Computed values

At the r2SCAN+rVV10 with HSE06 band edges level, a Hg-on-Se antisite (Hg_Se) in ordered Mg₀.₅Hg₀.₅Se [#156] (1b position, (x, y, z) = (1/3, 2/3, 0.11), growth chemical potentials giving the defect its lowest E_form) (remark: further charges may be stable) shows a formation energy with Fermi level in mid gap of 2.13 eV.